Computed values

triclinic MoAu$_{2}$CO$_{6}$ (space group P$\bar{1}$); r2SCAN+rVV10; crystallographic density D$_{x}$ 7.18 g/cm3; decomposition energy ΔE$_{d}$ (compound minus competing phases) 101 meV/atom; cohesive energy 5.02 eV atom⁻¹
rhombohedral Au$_{3}$Ca$_{2}$Si (space group R$\bar{3}$m); r2SCAN; crystallographic density D$_{x}$ 9.659 g/cm3; average nearest-neighbor distance 2.823 Å; lattice parameter a 5.727 Å; unit-cell edge length c 12.69 Å; average nearest-neighbor distance at the 12-coordinate Au site 3.014 Å
TiAu2Cu (space group P4/mmm); r2SCAN; crystallographic density D$_{x}$ 13.36 g/cm3; average nearest-neighbor distance 2.709 Å; lattice parameter a 3.030 Å; unit-cell edge length c 6.841 Å; average nearest-neighbor distance at the 12-coordinate Ti site 2.883 Å
orthorhombic tin sesquiselenide (space group Pnma); r2SCAN+rVV10; crystallographic density D$_{x}$ 5.84 g/cm3; decomposition energy ΔE$_{d}$ (compound minus competing phases) 6 meV/atom; cohesive energy 3.46 eV atom⁻¹